formula, space group, case, theory, remark, result
Ba₃Al₂ThO₈ (barium aluminum thorium oxide), "Pc, #7", -, DFT-HSE06, -, theoretical smallest direct gap 5.82 eV
Mn₂GaN (manganese gallium nitride), "P6₃/mmc, #194", -, DFT-r2SCAN, -, "resistivity × MFP, worst axis 26.3 ×10⁻¹⁶ Ω m²"
Nb-Ru-Sn compound NbRu₄Sn₃, "I4/mmm, #139", -, DFT-r2SCAN, -, magnetization M 0.1 μ_B/atom
AgCuCdGeSe₂S₂, "C2, #5", -, r2SCAN+rVV10, -, ΔH_f -0.4 eV/atom
Sc-Zr-Ni-Sn compound ScZrNi₂Sn₂, "R3m, #160", -, DFT-r2SCAN, -, ΔH_f -0.7 eV/atom
ZrTe5, Cmcm, -, "Meep, on r2SCAN+rVV10", -, ER of the wire-grid polarizer (WGP) at 365 nm 24.6 dB; transmission of the wire grid at 365 nm 66 %
InOF, Fddd, "(011) surface, ending in half a plane of F over O, from the bulk band edges", DFT-HSE06, -, surface EA 4.8 eV
Ni2PdO4, Cmmm, -, r2SCAN+U and HSE06, -, highest polar longitudinal optical phonon frequency 661 cm-1
tetragonal YOCl, P4/nmm, at 300 K, DFT-r2SCAN, -, 3rd-order/2nd-order force ratio in percent for thermal displacements with classical statistics 13; % of heat-carrying phonon scattering from 4ph processes 12; percentage of lattice thermal conductivity from wave-like tunnelling 3
Mg2GeO4, Imma, +1% uniaxial strain along [001], DFT-HSE06, -, softest optical mode frequency at q = 0 (negative if unstable) 159.2 cm-1
MgMnP₄O₁₂, "C2/c, #15", 300 K, r2SCAN+U, -, phononic part of the thermal conductivity 1.7 W/mK; isotopically pure lattice thermal conductivity 1.7 W/mK; phonon thermal conductivity κ_ph in grains of size 100 nm 1.5 W/mK; phonon thermal diffusivity 0.81 mm²/s; volumetric heat capacity at constant volume 2.14 MJ/(m³ K)
GaB₄P₅, "R3m, #160", "substitutional Al on the Ga site (Al_Ga), 1/4 substitution", GFN1-xTB (tight binding), -, N(E) within ~0.4 eV of E_F 0.018 states/eV per atom
RhIr2, Immm, -, DFT-r2SCAN, -, principal EFG component V_zz at the Rh site 1.18 ×10²¹ V/m²; EFG asymmetry parameter η at the Rh site 0.59
ordered CrTeI₀.₅Br₀.₅, "Pmm2, #25", -, r2SCAN+rVV10, -, saturation magnetisation μ_0M_s 0.42 T; spin polarisation P(E_F) 65 %
ScPtAu2, I-4m2, -, DFT-r2SCAN, -, avg. Bader vol. (Sc) 9.8 Å^3; avg. Bader vol. (Pt) 19.8 Å^3; avg. Bader vol. (Au) 19.2 Å^3
Mg4RhGe, C2/c, -, DFT-r2SCAN, -, cell volume per atom 21 A^3/atom
Y₂PTe(11-20) surface, "P6₃/mmc, #194", film 10.1 angstroms in thickness, r2SCAN+SOC, doubtful: it includes the strain energy of another functional's geometry, E_surf 1.1 J/m^2
Mn3Sb4(N2H4)2(OH)2S8, P-1, -, r2SCAN+rVV10, -, in-plane electron effective mass 3.5 m0; electron density-of-states effective mass 2.1 m0; effective density of states in the conduction band at 300 K 7.8e+19 cm⁻³; ΔE to next CB (same spin) 0.32 eV; effective hole mass 41 m0; in-plane hole mass 29 m0
SrV₂O₆ (strontium metavanadate), "C2/m, #12", -, DFT-PBEsol, doubtful: two programs disagree under PBEsol, Poisson's ratio from the Hill-averaged bulk and shear moduli 0.236; polycrystalline P-wave velocity 5.589 km/s
LaPtIn, P-62m, "(11-21) surface, ending in half a plane of PtIn over La", DFT-r2SCAN, -, work function 3.5 eV
ZnTi2(PO4)3, R-3c, -, r2SCAN+U, -, ΔE_hull 17 meV atom⁻¹; ρ_calc 3.38 g/cm3
MgPd(110) (Pm-3m)/Mg₃P₂(110) (Ia-3), -, -, r2SCAN+rVV10, this method failed a lab check: work of separation, ideal work of separation 1.58 J/m^2
ordered LiTa₀.₅Nb₀.₅O₃, "R3, #146", holes, r2SCAN + spin-orbit coupling, -, Seebeck coefficient at 900 K and a carrier concentration of 1e+18 cm⁻³ 902 μV K⁻¹; Seebeck coefficient at 900 K and a carrier concentration of 1e+19 cm⁻³ 704 μV K⁻¹; Seebeck coefficient at 900 K and a carrier concentration of 1e+20 cm⁻³ 506 μV K⁻¹; Seebeck coefficient at 900 K and a carrier concentration of 1e+21 cm⁻³ 310 μV K⁻¹
Tl₄ZrTe₄ (thallium zirconium telluride), "C2/m, #12", "(110) face, film 12.1 angstroms in thickness", DFT-PBEsol, -, surface ionization energy 4.6 eV
Y6GeSe3S2, C2/m, -, DFT-r2SCAN, -, ΔH_f -2.0 eV/atom
Na4ZrMo4O16, I41/a, -, DFT-r2SCAN, -, electron density-of-states effective mass 5.0 m0; effective density of states in the conduction band at 300 K 2.8e+20 cm⁻³; energy distance from the lowest conduction band to the next 0.00 eV; effective hole mass 17 m0; effective hole mass for density of states calculations 17 m0; effective DOS N_v (T = 300 K) 1.8e+21 cm⁻³
BaCu2TiS4, I222, -, DFT-r2SCAN, -, ΔE_hull 90 meV atom⁻¹; cohesive energy 4.57 eV/atom; ρ_calc 3.96 g/cm3
NiGa₂TeO₆, "C2/c, #15", 600 K, r2SCAN+U, -, 3rd-order/2nd-order force ratio in percent for thermal displacements with classical statistics 22; % of heat-carrying phonon scattering from 4ph processes 10; percentage of lattice thermal conductivity from wave-like tunnelling 15
Hf-Ir-In compound Hf₄Ir₂In₅, "P2/m, #10", -, DFT-r2SCAN, -, work of adhesion to GaN(10−10) (r2SCAN) 1.83 J/m^2; W_ad/W_coh on GaN(10−10) (r2SCAN) 0.72
Ni3N, P6322, dilute Ag solute, DFT-r2SCAN, it replaces Ni; with a chemical potential of 0.0 eV for the replaced atom, solution energy relative to the elemental solute 1.51 eV
Na₂MnSnCl₆ (sodium manganese tin chloride), "R3, #146", -, r2SCAN+U+rVV10, -, electron density-of-states effective mass 6.9 m0; effective density of states in the conduction band at 300 K 4.5e+20 cm⁻³; ΔE to next CB (same spin) 0.06 eV; effective hole mass 2.1 m0; effective hole mass for density of states calculations 1.9 m0; effective DOS N_v (T = 300 K) 6.8e+19 cm⁻³
SrSe₂ (strontium selenide), "C2/c, #15", -, r2SCAN+rVV10, -, conduction-band effective mass 0.22 m0